Calculations on MnTi3S8 in R-3m, no. 166 with r2SCAN+rVV10 yield a highest spin moment in any atom-centred sphere of 2.92 Bohr magnetons. With r²SCAN, we obtain for ScMn6Si6 in P6/mmm a highest spin moment in any atom-centred sphere of 2.20 Bohr magnetons and an altermagnetic stabilisation energy, min E_other − min E_AM of -197 meV per magnetic atom.